Calculated properties

[r2SCAN+rVV10 shifted to the HSE06 gap] InRhI6 [#5]: calculated optical absorption onset relative to E_g = 0.28 eV, direct-transition absorption onset at α = 10 × 10⁴ cm⁻¹ = 2.54 eV, direct contribution to the absorption coefficient at 589 nm = 0.00 per μm, ideal PCE at 0.5 μm absorber thickness (direct transitions only) = 12.8 %
[r2SCAN shifted to the HSE06 gap] Ag2MnSnS4 [#121]: calculated optical absorption onset relative to E_g = 0.03 eV, direct-transition absorption onset at α = 10 × 10⁴ cm⁻¹ = 2.62 eV, direct contribution to the absorption coefficient at 589 nm = 5.8 per μm, ideal PCE at 0.5 μm absorber thickness (direct transitions only) = 30.1 %
[r2SCAN+rVV10 shifted to the HSE06 gap] Sr3P4 [Fdd2]: calculated optical absorption onset relative to E_g = 0.26 eV, direct-transition absorption onset at α = 10 × 10⁴ cm⁻¹ = 2.01 eV, direct contribution to the absorption coefficient at 589 nm = 15 per μm, ideal PCE at 0.5 μm absorber thickness (direct transitions only) = 23.5 %
[r2SCAN+rVV10 shifted to the HSE06 gap] C18H16N2O4 [#2]: calculated optical absorption onset relative to E_g = 0.11 eV, direct-transition absorption onset at α = 10 × 10⁴ cm⁻¹ = 3.53 eV, direct contribution to the absorption coefficient at 589 nm = 0.00 per μm, ideal PCE at 0.5 μm absorber thickness (direct transitions only) = 1.2 %
[r2SCAN shifted to the HSE06 gap] CeYCu2O2Te2 [P4mm]: calculated optical absorption onset relative to E_g = 0.65 eV, direct-transition absorption onset at α = 10 × 10⁴ cm⁻¹ = 3.89 eV, direct contribution to the absorption coefficient at 589 nm = 0.00 per μm, ideal PCE at 0.5 μm absorber thickness (direct transitions only) = 6.7 %
[r2SCAN+rVV10 shifted to the HSE06 gap] NaInTeSe [#9]: calculated optical absorption onset relative to E_g = 0.14 eV, direct-transition absorption onset at α = 10 × 10⁴ cm⁻¹ = 3.05 eV, direct contribution to the absorption coefficient at 589 nm = 0.00 per μm, ideal PCE at 0.5 μm absorber thickness (direct transitions only) = 15.8 %
[r2SCAN+U shifted to the HSE06 gap] Ce4MgTi3O12 [#2]: calculated optical absorption onset relative to E_g = 0.14 eV, direct-transition absorption onset at α = 10 × 10⁴ cm⁻¹ = 1.75 eV, direct contribution to the absorption coefficient at 589 nm = 13 per μm, ideal PCE at 0.5 μm absorber thickness (direct transitions only) = 27.7 %
[r2SCAN+rVV10 shifted to the HSE06 gap] Ba2SnTe3 [#15]: calculated optical absorption onset relative to E_g = 0.10 eV, direct-transition absorption onset at α = 10 × 10⁴ cm⁻¹ = 2.42 eV, direct contribution to the absorption coefficient at 589 nm = 0.00 per μm, ideal PCE at 0.5 μm absorber thickness (direct transitions only) = 15.5 %
[r2SCAN+U shifted to the HSE06 gap] BaNi4O8 [R-3m]: calculated optical absorption onset relative to E_g = 0.32 eV, direct-transition absorption onset at α = 10 × 10⁴ cm⁻¹ = 2.65 eV, direct contribution to the absorption coefficient at 589 nm = 1.2 per μm, ideal PCE at 0.5 μm absorber thickness (direct transitions only) = 18.3 %
[r2SCAN+rVV10 shifted to the HSE06 gap] Hf2ZrS6 [#12]: calculated optical absorption onset relative to E_g = 0.95 eV, direct-transition absorption onset at α = 10 × 10⁴ cm⁻¹ = 2.80 eV, direct contribution to the absorption coefficient at 589 nm = 0.23 per μm, ideal PCE at 0.5 μm absorber thickness (direct transitions only) = 10.3 %
[r2SCAN+U+rVV10 shifted to the HSE06 gap] CsMn2GeCl8 [#147]: calculated optical absorption onset relative to E_g = 0.93 eV, direct-transition absorption onset at α = 10 × 10⁴ cm⁻¹ = 2.25 eV, direct contribution to the absorption coefficient at 589 nm = 4.0 per μm, ideal PCE at 0.5 μm absorber thickness (direct transitions only) = 10.2 %
[r2SCAN+rVV10 shifted to the HSE06 gap] Fr3Cu3Sb2 [R-3m]: calculated optical absorption onset relative to E_g = 0.03 eV, direct-transition absorption onset at α = 10 × 10⁴ cm⁻¹ = 2.42 eV, direct contribution to the absorption coefficient at 589 nm = 1.6 per μm, ideal PCE at 0.5 μm absorber thickness (direct transitions only) = 23.1 %
[r2SCAN+rVV10 shifted to the HSE06 gap] TlAlSe2 [#140]: calculated optical absorption onset relative to E_g = 0.88 eV, direct-transition absorption onset at α = 10 × 10⁴ cm⁻¹ = 2.82 eV, direct contribution to the absorption coefficient at 589 nm = 2.1 per μm, ideal PCE at 0.5 μm absorber thickness (direct transitions only) = 12.2 %
[r2SCAN+rVV10 shifted to the HSE06 gap] TiHSeBr [R3m]: calculated optical absorption onset relative to E_g = 0.36 eV, direct-transition absorption onset at α = 10 × 10⁴ cm⁻¹ = 2.19 eV, direct contribution to the absorption coefficient at 589 nm = 0.00 per μm, ideal PCE at 0.5 μm absorber thickness (direct transitions only) = 15.5 %
[r2SCAN+rVV10 shifted to the HSE06 gap] Lu2CBr2 [#166]: calculated optical absorption onset relative to E_g = 0.22 eV, direct-transition absorption onset at α = 10 × 10⁴ cm⁻¹ = 1.86 eV, direct contribution to the absorption coefficient at 589 nm = 19 per μm, ideal PCE at 0.5 μm absorber thickness (direct transitions only) = 22.8 %
[r2SCAN shifted to the HSE06 gap] CuZnAuO4 [#74]: calculated optical absorption onset relative to E_g = 0.50 eV, direct-transition absorption onset at α = 10 × 10⁴ cm⁻¹ = 2.12 eV, direct contribution to the absorption coefficient at 589 nm = 9.0 per μm, ideal PCE at 0.5 μm absorber thickness (direct transitions only) = 16.8 %